Calculations on Nb2SCl3 (space group C2/m) with DFT (r2SCAN) yield a unit cell volume (24 atoms) of 545.8 Å³.

With DFT-PBEsol, we obtain for NaCl-type MoN a unit cell volume of 78.99 Å³ and a number of formula units Z of 4.

With r²SCAN+D3(BJ), we obtain for SnMgO2 (space group I4mm) a unit cell volume (Z = 2) of 133.7 Å³ and a volume per atom of 16.71 Å³.

With hybrid DFT (HSE06), we obtain for MoNbVP3 (space group R3) a unit cell volume (hexagonal axes, 18 atoms) of 256.6 Å³.

With PBEsol+U, we obtain for TiSc2O (space group P63/mmc) a unit cell volume of 126.1 Å³ and a number of atoms in the cell of 8.

Calculations on Pu3PbTl2O12 (space group P-1) with r²SCAN+U yield a unit cell volume of 304.0 Å³, a number of formula units Z of 1 and a volume per atom of 16.89 Å³.

With DFT (r2SCAN), we obtain for Rh3YB2 (space group P6/mmm) a unit cell volume (Z = 1) of 78.48 Å³ and a volume per atom of 13.08 Å³.

With DFT (r2SCAN), we obtain for Li3SeF (space group Pm-3m) a unit cell volume (Z = 1) of 62.15 Å³.

With PET-OMat-S (machine-learned potential), we obtain for AlGaInP3 (space group P3m1) a unit cell volume of 135.9 Å³ and a number of formula units Z of 1.

Calculations on RuCrTi2 (space group Fm-3m) with DFT-PBEsol yield a unit cell volume of 222.7 Å³ and a number of formula units Z of 4.

Calculations on HgMnCl2 (space group C2/m) with DFT-PBEsol yield a unit cell volume (Z = 2) of 204.2 Å³ and a volume per atom of 25.53 Å³.

With PET-MAD-S 1.6 (machine-learned potential), we obtain for Al3In3P5Sb (space group P3m1) a unit cell volume (Z = 1) of 291.4 Å³.

With DFT-PBEsol, we obtain for NbBi6O12 (space group R-3) a unit cell volume (hexagonal axes) of 850.4 Å³ and a number of atoms in the cell of 57.

With DFT (LDA), we obtain for Ru a unit cell volume (2 atoms) of 26.24 Å³.

With DFT-PBEsol, we obtain for NiLaO2 (space group R-3m) a unit cell volume (hexagonal axes, 12 atoms) of 210.0 Å³.

With DFT-PBEsol, we obtain for NbZr2HfO8 (space group R-3m) a unit cell volume (hexagonal axes, 36 atoms) of 380.9 Å³.